ilmenite NiTiO3(01-12) (space group R-3), O termination above O and NiTi / r²SCAN+U / filled surface-state level above Ev 0.28 eV / mean in-plane tensile surface stress 0.0 N/m
SrRuO4 (space group I41/a), (112) surface, ending in O over O / r2SCAN / filled surface-state level above Ev 0.16 eV / mean in-plane tensile surface stress 0.7 N/m
LuAlO3(121) (space group Imma), 2 O termination above O / r2SCAN / filled surface-state level above Ev 0.39 eV / energy of the lowest unoccupied surface state below the CBM 0.31 eV / mean in-plane tensile surface stress 2.6 N/m
Ca2MnO4(110) (space group I4/mmm), a half-occupied layer of O termination above Ca2MnO2 / r²SCAN+U / filled surface-state level above Ev 0.35 eV / mean in-plane tensile surface stress 0.6 N/m
Gd2Si2O7 (space group P21/c), (10-1) surface, ending in O over O, O and O / r2SCAN / filled surface-state level above Ev 0.47 eV / mean in-plane tensile surface stress 1.6 N/m
Mn(SeO3)2(010) (space group P21/c), O termination above O, Se, O and Mn / r²SCAN+U / filled surface-state level above Ev 0.80 eV / energy of the lowest unoccupied surface state below the CBM 0.41 eV / mean in-plane tensile surface stress 0.1 N/m
Y6MoO12(21-34) (space group R-3), Y6MoO12 termination above Y6MoO12 / r2SCAN / filled surface-state level above Ev 0.90 eV / mean in-plane tensile surface stress 0.4 N/m
K6CoSe4(10-10) (space group P63mc), K termination above 2 K / r²SCAN+rVV10 / filled surface-state level above Ev 0.10 eV / mean in-plane tensile surface stress 0.0 N/m
TbMoO4F(10-2) (space group P21/c), O termination above F and 2 O / r2SCAN (remark: 4f levels left out) / filled surface-state level above Ev 0.21 eV / mean in-plane tensile surface stress 1.3 N/m
SrAlO(BO3) (space group Pccn), (110) facet, O termination above O / r2SCAN / filled surface-state level above Ev 0.49 eV / mean in-plane tensile surface stress 0.3 N/m
Li2BeF4(10-11) (space group R-3), Be termination above Li / r2SCAN / filled surface-state level above Ev 0.80 eV / mean in-plane tensile surface stress -0.2 N/m
BaBi2O6(111) (space group Fddd), O termination above Ba / r2SCAN / filled surface-state level above Ev 0.24 eV / mean in-plane tensile surface stress 0.8 N/m